formula  symmetry  theory  result
Ba1 Ce2 Mn1 N4  Cmcm  DFT-r2SCAN  nearest neighbours (Mn–N) 1.98 Å; nearest neighbours (Ce–N) 2.34 Å; nearest neighbours (Ba–N) 2.93 Å
C1 Dy1 F2 Sm1  P3m1  DFT-r2SCAN  nearest neighbours (Dy–F) 2.37 Å; nearest neighbours (Sm–F) 2.45 Å; nearest neighbours (Dy–C) 2.54 Å
Au1 Ni2 Pd1 Sc4  R-3m  DFT-r2SCAN  nearest neighbours (Sc–Ni) 2.74 Å; nearest neighbours (Sc–Pd) 2.78 Å; nearest neighbours (Sc–Au) 2.83 Å
Ba3 Cd4 La1  P4/mmm  DFT-r2SCAN  nearest neighbours (La–Cd) 3.40 Å; nearest neighbours (Ba–Cd) 3.62 Å
Co1 Fe4 Si1  P4/mmm  DFT-r2SCAN  nearest neighbours (Fe–Si) 2.41 Å; nearest neighbours (Fe–Fe) 2.45 Å; nearest neighbours (Fe–Co) 2.46 Å
Fe5 Rh3  Cmmm  DFT-r2SCAN  nearest neighbours (Fe–Fe) 2.54 Å; nearest neighbours (Fe–Rh) 2.55 Å
Ag3SCl  P21  DFT-r2SCAN  nearest neighbours (Ag–S) 2.46 Å; nearest neighbours (Ag–Cl) 2.50 Å
CsCdNpSe3  Cmcm  r²SCAN+rVV10  nearest neighbours (Cd–Se) 2.60 Å; nearest neighbours (Np–Se) 2.97 Å; nearest neighbours (Cs–Se) 3.60 Å
C34H24F6MnN4O8  P-1  r²SCAN+rVV10  nearest neighbours (H–O) 0.98 Å; nearest neighbours (H–C) 1.08 Å; nearest neighbours (C–O) 1.26 Å; nearest neighbours (C–F) 1.34 Å; nearest neighbours (N–C) 1.34 Å; nearest neighbours (C–C) 1.38 Å
Hf2MnPd  Fm-3m  DFT-r2SCAN  nearest neighbours (Hf–Mn) 2.79 Å; nearest neighbours (Hf–Pd) 2.79 Å
Ca2 La3  R-3m  DFT-r2SCAN  nearest neighbours (La–La) 3.78 Å; nearest neighbours (Ca–Ca) 3.82 Å
Zr2WRu5B2  P4/mbm  DFT-r2SCAN  nearest neighbours (Ru–B) 2.22 Å; nearest neighbours (W–Ru) 2.64 Å; nearest neighbours (Zr–B) 2.72 Å
boron monosulfide (BS)  R3m  r²SCAN+rVV10  nearest neighbours (B–B) 1.72 Å; nearest neighbours (B–S) 1.95 Å
As1 Ba12 Pt5  C2/m  r²SCAN+rVV10  nearest neighbours (Ba–Pt) 3.12 Å; nearest neighbours (Ba–As) 3.19 Å
Ca2 In1 Pd2  Cmmm  DFT-r2SCAN  nearest neighbours (Pd–In) 2.69 Å; nearest neighbours (Ca–Pd) 2.96 Å
Cl2 Mg2 S1  P-3m1  r²SCAN+rVV10  nearest neighbours (Mg–Cl) 2.50 Å; nearest neighbours (Mg–S) 2.59 Å
Li1 S4 Tl2 U1  P2/m  DFT-r2SCAN  nearest neighbours (U–S) 2.52 Å; nearest neighbours (Li–S) 2.64 Å; nearest neighbours (Tl–S) 3.16 Å
Ga2 I3 Na1  I4/mmm  r²SCAN+rVV10  nearest neighbours (Na–I) 3.18 Å; nearest neighbours (Ga–I) 3.22 Å
Au1 La1 P2 Zn1  P3m1  DFT-r2SCAN  nearest neighbours (Au–P) 2.48 Å; nearest neighbours (Zn–P) 2.49 Å; nearest neighbours (La–P) 2.98 Å
Pt5 Zn6  Immm  DFT-r2SCAN  nearest neighbours (Pt–Zn) 2.58 Å
MgZrAu  P-62m  DFT-r2SCAN  nearest neighbours (Mg–Au) 2.67 Å; nearest neighbours (Zr–Au) 2.90 Å
Ca2 Ni1 Sn8  P4/mmm  DFT-r2SCAN  nearest neighbours (Ni–Sn) 2.77 Å; nearest neighbours (Sn–Sn) 2.98 Å; nearest neighbours (Ca–Sn) 3.30 Å
F2 Li3 O4 V2  P21/m  r²SCAN+U  nearest neighbours (V–O) 1.79 Å; nearest neighbours (Li–F) 1.85 Å; nearest neighbours (Li–O) 1.88 Å
BaCm2Si3O10  P21/m  DFT-r2SCAN  nearest neighbours (Si–O) 1.61 Å; nearest neighbours (Cm–O) 2.28 Å; nearest neighbours (Ba–O) 2.68 Å